formula, space group, system, method, remark, result
Ca₂InPd₅, I4/mmm, -, r2SCAN, -, E above hull 62 meV/atom; atomisation energy per atom 4.02 eV atom⁻¹; density of states at the Fermi level 0.22 per eV per atom; bare electronic specific heat coefficient γ 4.24 mJ/(mol K²); mass density 8.49 g/cm3
Fe₂MoTa₄W, P4/mmm, 2 + 2 superlattice, PBEsol+DMFT, -, Sommerfeld parameter γ 25.656 mJ/(mol K²)
Ba₂OSnSr, P4/mmm, -, PBEsol, -, isotropically averaged linear thermal expansion coefficient (TEC) at 300 K 17.07 ×10⁻⁶ K⁻¹; average Grüneisen parameter at 300 K 1.671; heat capacity C_p at 300 K 123.50 J/(mol K); entropy at 298.15 K 224.55 J/(mol K)
Pd₂Pt₃V, P2₁/m, -, r2SCAN, -, E above hull 14 meV/atom; atomisation energy per atom 5.33 eV atom⁻¹; density of states at the Fermi level 0.88 per eV per atom; bare electronic specific heat coefficient γ 12.42 mJ/(mol K²); mass density 15.92 g/cm3; E_form (SOC) -0.335 eV atom⁻¹
Pd6InO8, Fm-3m, -, r2SCAN, -, E above hull 0.0 meV/atom; atomisation energy per atom 4.12 eV atom⁻¹; density of states at the Fermi level 0.44 per eV per atom; bare electronic specific heat coefficient γ 15.5 mJ/(mol K²); mass density 6.79 g/cm3
Fe₃Ti₂Zr(110), P4/mmm, 8.4 Å film, PBEsol+DMFT, -, Sommerfeld parameter γ 22.482 mJ/(mol K²)
CoPdB2, P21/c, -1% uniaxial strain along [010], PBEsol+DMFT, -, Sommerfeld parameter γ 6.800 mJ/(mol K²)
amorphous Si87Al13 oxynitride with 6% N, -, -, r2SCAN+rVV10, a learned potential made the glass, vibrational entropy (300 K) 1.64 k_B per atom; zero-point vibrational energy (ZPVE) 104 meV/atom